* Na$_5$RbAs$_2$ (P$\bar{3}$m1): r2SCAN+rVV10 crystallographic density D$_x$ 2.69 g/cm³, E$_{compound}$ − E$_{competing}$ phases 5 meV per atom, atomization energy per atom 2.10 eV atom⁻¹
* IrLaC (P4/mmm): r2SCAN+rVV10 crystallographic density D$_x$ 9.97 g/cm³, E$_{compound}$ − E$_{competing}$ phases 52 meV per atom, atomization energy per atom 7.01 eV atom⁻¹, DOS at E$_F$ 0.37 per eV per atom
* PtMgLi (F$\bar{4}$3m): DFT-PBE total magnetic moment per atom 0.00 μB per atom
* IrCsAs (P4/nmm): r2SCAN+rVV10 E$_{form}$ -0.46 eV atom⁻¹
* MnClF$_2$ (I4/mcm): r2SCAN+U+rVV10 crystallographic density D$_x$ 3.18 g/cm³, E$_{compound}$ − E$_{competing}$ phases 76 meV per atom, DOS at E$_F$ 0.09 per eV per atom
* YbVO4 (F-43m): DFT-r2SCAN crystallographic density D$_x$ 2.86 g/cm³, E$_{compound}$ − E$_{competing}$ phases 245 meV per atom, atomization energy per atom 5.83 eV atom⁻¹
* AlAs, -1.6% [001] uniaxial strain: revPBE E$_{strained}$ − E$_{unstrained}$ 1.377 meV per atom, uniaxial stress (tension positive) -1.133 GPa
* Li15Ca5YF28 (P4mm): DFT-r2SCAN calculated VBM–CBM gap 6.21 eV
* rock-salt CaTe (Fm$\bar{3}$m): DFT-PBE bulk modulus B 38 GPa [lab value: bulk modulus 42 GPa (NaCl type, mean cation polyhedral modulus, equals crystal's by symmetry)]
* NbLi$_3$O$_4$ (C2/m), gap: G0W0: the Bethe-Salpeter equation (on r2SCAN's bands) E$_b$^BSE (lowest singlet exciton) 1.974 eV, splitting between the lowest singlet and the lowest bright exciton 354 meV, energy difference ΔE between the first non-dark singlet state and the lowest singlet state 0.000 meV, total oscillator strength of the first bright excitonic transition 0.29 per nm³, oscillator strength of the first bright exciton along its strongest polarization direction 0.9 per nm³, E(S$_1$) − E(T$_1$) 392.7 meV
* NaSr4B3N6 (Im-3m): DFT-HSE06 calculated smallest valence-to-conduction band separation at the same k-point 4.00 eV
* Al$_2$Zr (P6/mmm): DFT-PBEsol softest optical mode frequency at q = 0 (negative if unstable) 141.8 cm-1
* LiBSiO4 (I-4), -0.8% biaxial strain in the (001) plane: DFT-PBEsol E$_{strained}$ − E$_{unstrained}$ 0.730 meV per atom, average in-plane stress (tensile positive) -1.172 GPa
* CoCaAsH (P4/nmm): DFT-r2SCAN maximum on-site magnetic moment 0.94 μ_B, μ_0M_s 0.00 T, magnitude of the spin polarization at the Fermi level 0.0 %, energy advantage of parallel spin alignment over the best alternative arrangement -4 meV per magnetic atom
* CoHf3Te6 (R-3): DFT-r2SCAN total magnetic moment per atom 0.20 μB per atom
* KSbO$_3$ (Fd$\bar{3}$m): derived from G0W0 from HSE06 one-shot GW bandgap correction ΔE$_g$ on top of HSE06 1.24 eV
* ThCu2Ge2 (I4/mmm): DFT-r2SCAN bulk modulus B 125 GPa
* ZnCaNF (P4/nmm): DFT-r2SCAN E$_{form}$ -1.76 eV atom⁻¹
* KLiTe (P4/nmm): HSEsol calculated VBM–CBM gap 3.26 eV
* MgPdF4 (I4/mcm): DFT-r2SCAN V/N 11.3 Å3/atom
* NiYSb (F$\bar{4}$3m), +1.5% [001] uniaxial strain: HSEsol calculated smallest direct gap 1.569 eV
* HfSiC2 (R3m): DFT-r2SCAN V/N 13.1 Å3/atom
* HfO2: monoclinic HfO2 with 1 F and 2 H added, and 1 O removed, in charge state +1, structure 848003: PBEsol energy change from the start 0.29 eV
* CrAsO$_4$ (Cm): r2SCAN+U (remark: the magnetic order is undecided) total magnetic moment per atom 0.17 μB per atom